First-principles data

YNiIn2 [Cmcm, no. 63], neutral indium vacancy, In-rich
functional: r2SCAN meta-GGA
formation energy: 2.3 eV

PrAgSb2 [P4/nmm, no. 129]
functional: r2SCAN meta-GGA
Drude plasma frequency in the a direction: 5.5 eV
plasma energy along the c axis: 1.4 eV

La4YTe5 [I4/mmm, no. 139]
functional: r2SCAN+rVV10
ΔHf: -1.8 eV/atom

Ca5Pd3 [I4/mcm, no. 140]
functional: r2SCAN meta-GGA
average Bader volume of Ca: 16.6 Å^3
average Bader volume of Pd: 41.5 Å^3

C8H8NO9Pr [P-1]
functional: r2SCAN+rVV10
volume per atom: 9 Å³/atom

scheelite-type ZrSiO4
functional: r2SCAN meta-GGA
zirconium phonon band centre: 232 1/cm
silicon phonon band centre: 554 1/cm
oxygen phonon band centre: 522 1/cm

NiPtO4 [I41md]
functional: r2SCAN+U
magnetic moment per atom: 0.4 μB/atom

VNi4Zn3 [I4/mmm, no. 139]
functional: r2SCAN meta-GGA
calculated density: 8.46 g/cm3
E_hull (compound itself excluded from the hull): 81 meV/atom
atomization energy per atom: 3.62 eV/atom
D(EF): 0.61 per eV per atom

Ag2PO4 [P-1, no. 2]
functional: r2SCAN meta-GGA
ΔE to next VB (same spin): 0.06 eV

SrSbF5 [Pbcm], (100) surface, ending in 2 F over Sb
functional: r2SCAN meta-GGA
calculated band gap energy at the crystal face: 5.32 eV

HfCu4Si2 [P42/mnm, no. 136]
functional: r2SCAN meta-GGA
bulk modulus B0: 162 GPa

AmAs [R-3m, no. 166]
functional: DFT (PBEsol)
remark: not the ground state; doubtful
D(E) averaged from about 0.4 eV below to about 0.4 eV above EF: 2.107 states/eV per atom

InSe3 [P1, no. 1]
functional: r2SCAN+rVV10
upper limit of the phonon spectrum: 242 1/cm
highest longitudinal-optic mode frequency at the Brillouin zone centre: 239 1/cm
average phonon wavenumber: 131 1/cm
equivalent Debye temperature for the first phonon frequency moment: 251 K
width of the widest forbidden frequency range between phonon bands: 20 1/cm
zero-point energy (ZPE): 24.3 meV/atom

Ba8BeSn7O16 [P1, no. 1]
functional: r2SCANh
calculated band-gap energy: 2.0 eV

ErPt2Si2 [P4/nmm, no. 129]
functional: r2SCAN meta-GGA
absorptive part of the interband relative permittivity at 0.5 eV: 41
absorptive part of the interband relative permittivity at 0.75 eV: 21
absorptive part of the interband relative permittivity at 1 eV: 17
absorptive part of the interband relative permittivity at 1.25 eV: 18
absorptive part of the interband relative permittivity at 1.5 eV: 18
absorptive part of the interband relative permittivity at 2 eV: 11

BaAlSi5O2N7 [P1, no. 1], at 600 K
functional: r2SCAN meta-GGA
phonon frequency at 50% of cumulative κ_lat (grain size 100 nm): 220 1/cm
phonon frequency at 90% of cumulative κ_lat (grain size 100 nm): 539 1/cm